At the r²SCAN level, Ag$_3$SF (C2/m, No. 12) shows an elastic constant C$_{46}$ of -3.6 GPa.
At the r²SCAN level, IrMg$_5$ (C2/m, No. 12) shows an elastic constant C$_{46}$ of -10.2 GPa.
According to r2SCAN+U, CoSr$_2$BaF$_8$ (P2/m, No. 10) has an elastic constant C$_{11}$ of 93.4 GPa, an elastic constant C$_{12}$ of 51.1 GPa, an elastic constant C$_{13}$ of 52.2 GPa, an elastic constant C$_{22}$ of 121 GPa, an elastic constant C$_{23}$ of 51.7 GPa and an elastic constant C$_{33}$ of 126 GPa.
At the r²SCAN level, BeZnSe$_2$ (P$\bar{4}$m2, No. 115) shows an elastic constant C$_{11}$ of 132 GPa, an elastic constant C$_{12}$ of 27.6 GPa, an elastic constant C$_{13}$ of 54.0 GPa, an elastic constant C$_{33}$ of 112 GPa, an elastic constant C$_{44}$ of 51.9 GPa and an elastic constant C$_{66}$ of 27.3 GPa.
According to r2SCAN+rVV10, UCr$_2$Rb$_2$S$_6$ (C2/m, No. 12) has an elastic constant C$_{11}$ of 91.7 GPa, an elastic constant C$_{12}$ of 35.0 GPa, an elastic constant C$_{13}$ of 19.9 GPa, an elastic constant C$_{22}$ of 91.3 GPa, an elastic constant C$_{23}$ of 22.6 GPa and an elastic constant C$_{33}$ of 74.8 GPa.
At the r²SCAN level, Ba2Sb2O5 (P21/c) shows an elastic constant C$_{46}$ of -8.1 GPa.
At the r²SCAN level, ScNaSi$_2$O$_6$ (C2/c, No. 15) shows an elastic constant C$_{46}$ of 0.9 GPa.
According to r²SCAN, Zn$_4$La$_5$Ca (P4/mmm, No. 123) has an elastic constant C$_{11}$ of 59.1 GPa, an elastic constant C$_{12}$ of 27.5 GPa, an elastic constant C$_{13}$ of 27.8 GPa, an elastic constant C$_{33}$ of 42.3 GPa, an elastic constant C$_{44}$ of 27.3 GPa and an elastic constant C$_{66}$ of 28.1 GPa.
According to r2SCAN+U, CrMnY$_2$O$_6$ (P2$_1$/c, No. 14) (remark: elastically unstable) has an elastic constant C$_{44}$ of 119 GPa, an elastic constant C$_{55}$ of 92.5 GPa, an elastic constant C$_{66}$ of -31.2 GPa, an elastic constant C$_{15}$ of -12.3 GPa, an elastic constant C$_{25}$ of 5.5 GPa and an elastic constant C$_{35}$ of -4.4 GPa.
According to r²SCAN, Ba2Zn (C2/m) has an elastic constant C$_{11}$ of 19.0 GPa, an elastic constant C$_{12}$ of 6.2 GPa, an elastic constant C$_{13}$ of 6.9 GPa, an elastic constant C$_{22}$ of 23.0 GPa, an elastic constant C$_{23}$ of 8.7 GPa and an elastic constant C$_{33}$ of 24.5 GPa.
At the r²SCAN level, Sn$_2$ZnGd (P4/nmm, No. 129) shows an elastic constant C$_{11}$ of 120 GPa, an elastic constant C$_{12}$ of 46.0 GPa, an elastic constant C$_{13}$ of 43.4 GPa, an elastic constant C$_{33}$ of 86.1 GPa, an elastic constant C$_{44}$ of 37.1 GPa and an elastic constant C$_{66}$ of 57.4 GPa.
According to r²SCAN, V$_4$Si$_2$N (Pbam, No. 55) has an elastic constant C$_{44}$ of 126 GPa, an elastic constant C$_{55}$ of 145 GPa and an elastic constant C$_{66}$ of 176 GPa.
At the r²SCAN level, Y4ZnSe2S (P2/m) shows an elastic constant C$_{46}$ of 21.6 GPa.
At the r²SCAN level, ZrNbMn4 (C2/m) shows an elastic constant C$_{11}$ of 200 GPa, an elastic constant C$_{12}$ of 19.1 GPa, an elastic constant C$_{13}$ of 51.7 GPa, an elastic constant C$_{22}$ of 223 GPa, an elastic constant C$_{23}$ of 23.3 GPa and an elastic constant C$_{33}$ of 225 GPa.
According to r²SCAN, YAl2Ge2 (P-3m1) has an elastic constant C$_{11}$ of 123 GPa, an elastic constant C$_{12}$ of 55.2 GPa, an elastic constant C$_{13}$ of 55.3 GPa, an elastic constant C$_{33}$ of 135 GPa, an elastic constant C$_{44}$ of 57.5 GPa and an elastic constant C$_{14}$ of 16.9 GPa.
At the r²SCAN level, AuIrY$_2$C (P4/mmm, No. 123) shows an elastic constant C$_{11}$ of 217 GPa, an elastic constant C$_{12}$ of 50.7 GPa, an elastic constant C$_{13}$ of 63.3 GPa, an elastic constant C$_{33}$ of 467 GPa, an elastic constant C$_{44}$ of 37.9 GPa and an elastic constant C$_{66}$ of 44.3 GPa.
According to r2SCAN+U, Cr$_5$O$_{10}$P$_2$ (P$\bar{1}$, No. 2) has an elastic constant C$_{24}$ of 37.5 GPa, an elastic constant C$_{25}$ of -16.5 GPa, an elastic constant C$_{26}$ of 60.5 GPa, an elastic constant C$_{34}$ of 22.5 GPa, an elastic constant C$_{35}$ of -53.4 GPa and an elastic constant C$_{36}$ of 4.7 GPa.
At the r²SCAN level, Al$_5$PtPdBa (Imm2, No. 44) shows an elastic constant C$_{44}$ of 42.6 GPa, an elastic constant C$_{55}$ of 47.7 GPa and an elastic constant C$_{66}$ of 67.7 GPa.
According to r2SCAN+rVV10, Hg$_3$K$_2$Ge$_2$S$_8$ (C2, No. 5) has an elastic constant C$_{44}$ of 12.5 GPa, an elastic constant C$_{55}$ of 12.5 GPa, an elastic constant C$_{66}$ of 13.1 GPa, an elastic constant C$_{15}$ of 3.0 GPa, an elastic constant C$_{25}$ of 2.1 GPa and an elastic constant C$_{35}$ of 5.3 GPa.
According to r²SCAN, NdOs2Si2 (I4/mmm, tetragonal) has an elastic constant C$_{11}$ of 293 GPa, an elastic constant C$_{12}$ of 98.7 GPa, an elastic constant C$_{13}$ of 104 GPa, an elastic constant C$_{33}$ of 223 GPa, an elastic constant C$_{44}$ of 95.8 GPa and an elastic constant C$_{66}$ of 119 GPa.
At the r2SCAN+rVV10 level, lanthanum diselenide (P2$_1$/c, No. 14) shows an elastic constant C$_{11}$ of 131 GPa, an elastic constant C$_{12}$ of 44.1 GPa, an elastic constant C$_{13}$ of 36.7 GPa, an elastic constant C$_{22}$ of 108 GPa, an elastic constant C$_{23}$ of 49.3 GPa and an elastic constant C$_{33}$ of 116 GPa.
According to r²SCAN, FeCo$_2$Si (Fm$\bar{3}$m, No. 225) has an elastic constant C$_{11}$ of 340 GPa, an elastic constant C$_{12}$ of 171 GPa and an elastic constant C$_{44}$ of 160 GPa.
At the r²SCAN level, Sr2SiF8 (C2/m) (remark: elastically unstable) shows an elastic constant C$_{44}$ of 14.1 GPa, an elastic constant C$_{55}$ of 48.6 GPa, an elastic constant C$_{66}$ of 2.8 GPa, an elastic constant C$_{15}$ of -9.2 GPa, an elastic constant C$_{25}$ of 11.9 GPa and an elastic constant C$_{35}$ of -1.1 GPa.
At the r²SCAN level, Mn$_2$WV$_6$ (C2/m, No. 12) shows an elastic constant C$_{44}$ of 58.8 GPa, an elastic constant C$_{55}$ of 68.5 GPa, an elastic constant C$_{66}$ of 54.5 GPa, an elastic constant C$_{15}$ of 30.8 GPa, an elastic constant C$_{25}$ of 5.0 GPa and an elastic constant C$_{35}$ of -32.8 GPa.
According to r²SCAN, Cu$_2$Pd$_2$Ni (C2/m, No. 12) has an elastic constant C$_{44}$ of 78.9 GPa, an elastic constant C$_{55}$ of 50.5 GPa, an elastic constant C$_{66}$ of 91.2 GPa, an elastic constant C$_{15}$ of 29.1 GPa, an elastic constant C$_{25}$ of -5.3 GPa and an elastic constant C$_{35}$ of -20.0 GPa.
At the r2SCAN+rVV10 level, C$_3$H$_{10}$CuO$_8$ (P$\bar{1}$, No. 2) shows an elastic constant C$_{11}$ of 57.4 GPa, an elastic constant C$_{12}$ of 23.7 GPa, an elastic constant C$_{13}$ of 16.5 GPa, an elastic constant C$_{22}$ of 50.8 GPa, an elastic constant C$_{23}$ of 24.9 GPa and an elastic constant C$_{33}$ of 48.8 GPa.
According to r²SCAN, Pr2AlGe6 (C2/m) has an elastic constant C$_{44}$ of 54.3 GPa, an elastic constant C$_{55}$ of 48.7 GPa, an elastic constant C$_{66}$ of 50.4 GPa, an elastic constant C$_{15}$ of 2.9 GPa, an elastic constant C$_{25}$ of -1.0 GPa and an elastic constant C$_{35}$ of -1.6 GPa.
According to r²SCAN, InCuSrS$_3$ (P2$_1$/m, No. 11) has an elastic constant C$_{11}$ of 77.2 GPa, an elastic constant C$_{12}$ of 34.0 GPa, an elastic constant C$_{13}$ of 45.2 GPa, an elastic constant C$_{22}$ of 117 GPa, an elastic constant C$_{23}$ of 35.9 GPa and an elastic constant C$_{33}$ of 109 GPa.
According to r2SCAN+U, MoScCa$_2$O$_6$ (P2$_1$/c, No. 14) has an elastic constant C$_{11}$ of 261 GPa, an elastic constant C$_{12}$ of 130 GPa, an elastic constant C$_{13}$ of 97.4 GPa, an elastic constant C$_{22}$ of 275 GPa, an elastic constant C$_{23}$ of 96.6 GPa and an elastic constant C$_{33}$ of 294 GPa.
At the r²SCAN level, FeMn$_2$V$_3$ (P4/mmm, No. 123) shows an elastic constant C$_{11}$ of 207 GPa, an elastic constant C$_{12}$ of 45.9 GPa, an elastic constant C$_{13}$ of 46.6 GPa, an elastic constant C$_{33}$ of 223 GPa, an elastic constant C$_{44}$ of 92.9 GPa and an elastic constant C$_{66}$ of 92.0 GPa.
According to r²SCAN, Ru5ZnAl6 (Immm) has an elastic constant C$_{44}$ of 132 GPa, an elastic constant C$_{55}$ of 115 GPa and an elastic constant C$_{66}$ of 110 GPa.
At the r²SCAN level, V2Co3Ni3 (Pmmm) shows an elastic constant C$_{11}$ of 309 GPa, an elastic constant C$_{12}$ of 151 GPa, an elastic constant C$_{13}$ of 146 GPa, an elastic constant C$_{22}$ of 339 GPa, an elastic constant C$_{23}$ of 150 GPa and an elastic constant C$_{33}$ of 267 GPa.